First-principles data

[DFT-r2SCAN] Bi2O2(SeO4) (space group Ccce): heat capacity at constant volume (50 K) = 47.7 J/(mol K), heat capacity at constant volume (100 K) = 92.7 J/(mol K), heat capacity at constant volume (200 K) = 149.4 J/(mol K), heat capacity at constant volume (298 K) = 177.3 J/(mol K), heat capacity at constant volume (600 K) = 208.8 J/(mol K), heat capacity at constant volume (1000 K) = 218.7 J/(mol K)